{"formula": "TiTe4", "sg": "P4/mcc", "xc": "r²SCAN", "resistivity at 300 K (a) [μΩ cm]": 90, "resistivity at 300 K (c) [μΩ cm]": 110}
{"formula": "(100)-oriented NaThSb2 surface", "sg": "Pbcm", "xc": "r²SCAN+rVV10", "surface energy [J/m²]": 0.7}
{"formula": "Ti2VSi3", "sg": "Amm2", "case": "-0.8% biaxial strain in the (100) plane", "xc": "r²SCAN", "lowest optical phonon at the zone centre (negative if imaginary) [cm⁻¹]": 162.6}
{"formula": "AgInS2", "sg": "Amm2", "xc": "PBEsol", "energy relative to the Pmn21 order [meV/atom]": 14.05}
{"formula": "amorphous aluminum titanium barium oxide (Ti/(Al+Ti+Ba) = 0.19, Ba/(Al+Ti+Ba) = 0.13)", "xc": "r²SCAN+rVV10", "remark": "a learned potential made the glass", "harmonic heat capacity (500 K) [J/(g K)]": 0.770, "harmonic heat capacity (600 K) [J/(g K)]": 0.806}
{"formula": "Li2CoGeS4", "sg": "Pc", "xc": "r²SCAN", "largest spin moment within a sphere [μB]": 2.35, "best other order less best altermagnet [meV per magnetic atom]": -1.4}
{"formula": "K4CoO4", "sg": "P42/nmc", "xc": "r²SCAN+U", "rms displacement at 298 K (K, c) [Å]": 0.140, "rms displacement at 298 K (K, perpendicular to c) [Å]": 0.133, "rms displacement at 298 K (Co, c) [Å]": 0.097, "rms displacement at 298 K (Co, perpendicular to c) [Å]": 0.099, "rms displacement at 298 K (O, c) [Å]": 0.139, "rms displacement at 298 K (O, perpendicular to c) [Å]": 0.126}
{"formula": "NiNb2O6", "sg": "P1", "xc": "r²SCAN+U", "bulk modulus [GPa]": 165}
{"formula": "Gd2Cr2C3", "sg": "C2/m", "xc": "r²SCAN", "field gradient Vzz (Gd) [×10²¹ V/m²]": -16.5, "field gradient's asymmetry (Gd)": 0.70, "quadrupole coupling size (Gd) [MHz]": 508, "highest NQR line (Gd) [MHz]": 274, "field gradient Vzz (Cr) [×10²¹ V/m²]": 1.42, "field gradient's asymmetry (Cr)": 0.36}
{"formula": "Nb5V3S20", "sg": "Cm", "xc": "r²SCAN+rVV10", "largest atomic moment [μB]": 1.52, "magnetisation [T]": 0.00, "size of the spin polarisation at Fermi level [%]": 0.00, "lead of parallel spins over the best other order [meV per magnetic atom]": -5}
{"formula": "EuCdB5O10", "sg": "P21/c", "xc": "r²SCAN", "nearest neighbours (B–O) [Å]": 1.36, "nearest neighbours (Cd–O) [Å]": 2.21, "nearest neighbours (Eu–O) [Å]": 2.37}
{"formula": "La2Pd3Ga", "sg": "Fmmm", "xc": "r²SCAN", "resistivity times mean free path along worst axis [×10⁻¹⁶ Ω m²]": 24.6}
{"formula": "Na2AcCrH8", "sg": "P-3m1", "xc": "r²SCAN", "volume [Å³ per atom]": 12}
{"formula": "Cs2TaOI4Br", "sg": "I4mm", "xc": "SevenNet-l3i5 (machine-learned potential)", "formation energy [eV per atom]": -1.4}
{"formula": "CrZn3", "sg": "Cmcm", "xc": "r²SCAN", "states at the Fermi level [per eV per atom]": 0.36}
{"formula": "Al2SSe2", "sg": "Cc", "case": "-2% biaxial strain in the (010) plane", "xc": "TASK", "computed smallest direct gap [eV]": 4.526}
{"formula": "Pb2SnCl6", "sg": "P42/mnm", "xc": "r²SCAN+rVV10 shifted to the HSE06 gap", "refractive index at long wavelengths": 2.04, "electronic permittivity": 4.17, "refractive index at 589 nm": 2.14, "birefringence at long wavelengths": 0.008, "birefringence at 589 nm": 0.012, "Abbe number": 14}
{"formula": "C9H9NO2", "sg": "P-1", "xc": "HSE06", "computed least direct gap [eV]": 3.99, "computed band gap with spin-orbit coupling [eV]": 3.97}
{"formula": "Mg2OSe", "sg": "Pmmn", "xc": "r²SCAN with HSE06 band edges", "p type limit above valence band [eV]": -0.22, "n type limit below conduction band [eV]": 0.36}
{"formula": "Gd4NiO4Se4", "sg": "C2/m", "xc": "r²SCAN", "magnetic moment [μB per atom]": 0.0}
{"formula": "RbLiNp2Te4", "sg": "Cmcm", "xc": "r²SCAN+rVV10", "field gradient Vzz (Rb) [×10²¹ V/m²]": 1.55, "field gradient's asymmetry (Rb)": 0.03, "quadrupole coupling size (Rb) [MHz]": 4.99, "highest NQR line (Rb) [MHz]": 2.49, "field gradient Vzz (Li) [×10²¹ V/m²]": -0.05, "field gradient's asymmetry (Li)": 0.42}
{"formula": "Ba2Cu3InGe4", "sg": "P-4m2", "xc": "r²SCAN", "electrons per atom (filled shells, Ba 5p)": 6.0, "band centre from the Fermi level (filled shells, Ba 5p) [eV]": -13.23, "electrons per atom (filled shells, Cu 3d)": 9.7, "band centre from the Fermi level (filled shells, Cu 3d) [eV]": -3.00, "electrons per atom (filled shells, In 5s)": 1.1, "band centre from the Fermi level (filled shells, In 5s) [eV]": -6.34}
{"formula": "Co5AlO8", "sg": "R-3m", "xc": "r²SCAN+U", "rms displacement along one axis at 298 K (Co) [Å]": 0.056, "rms displacement along one axis at 298 K (Al) [Å]": 0.058, "rms displacement along one axis at 298 K (O) [Å]": 0.063}
{"formula": "CaPt2Si4", "sg": "Pnma", "xc": "r²SCAN", "field gradient Vzz (Ca) [×10²¹ V/m²]": 1.22, "field gradient's asymmetry (Ca)": 0.10, "quadrupole coupling size (Ca) [MHz]": 1.20, "highest NQR line (Ca) [MHz]": 0.257}